Task: estimate the WC result for YCu4Ag (F-43m).
Answer: conventional cell volume 349.8 Å³ and number of formula units Z 4

Task: estimate the PBEsol result for MgZn$_{4}$O$_{5}$ (Cm, No. 8).
Answer: volume of the conventional unit cell 235.7 Å³ and number of formula units Z 2

Q: What does MACE-MPA-0 (machine-learned potential) give for Cr$_{3}$Sn (Pm-3n, No. 223)?
A: The volume of the conventional unit cell (Z = 2) is 110.3 Å³ and the volume per atom is 13.78 Å³.

Q: What does r2SCAN+rVV10 give for Y$_{2}$SiCl$_{2}$ (P-3m1, No. 164)?
A: The unit-cell volume is 130.3 Å³ and the number of atoms in the cell is 5.

Q: What does HSE06 give for Pd$_{3}$CuGa$_{2}$ (P4/mmm, No. 123)?
A: The cell volume is 84.88 Å³ and the number of atoms in the cell is 6.

Q: What does PBE give for rhombohedral LiNO₃ (R3̄c, rhombohedral)?
A: The cell volume (hexagonal axes, 30 atoms) is 301.2 Å³.

Q: What does r2SCAN give for YNb$_{2}$O$_{5}$N (P2$_{1}$/c, No. 14)?
A: The cell volume is 441.7 Å³ and the number of formula units Z is 4.

Task: estimate the PBE result for Mo$_{4}$CrNiP$_{6}$ (C2/m, No. 12).
Answer: volume of the conventional unit cell (Z = 2) 337.7 Å³ and volume per atom 14.07 Å³

Task: estimate the r2SCAN result for Sc2HfZr3Zn6 (I4mm).
Answer: conventional cell volume 437.5 Å³ and number of formula units Z 2

Task: estimate the r2SCAN result for LuMnB$_{2}$ (Pnma, No. 62).
Answer: volume of the conventional unit cell (16 atoms) 185.4 Å³

Task: estimate the r2SCAN result for fluorite-type PtGa$_{2}$.
Answer: unit cell volume 209.0 Å³ and number of formula units Z 4

Task: estimate the LAK result for Ta$_{3}$AlC$_{4}$ (Cmmm, No. 65).
Answer: cell volume (16 atoms) 175.0 Å³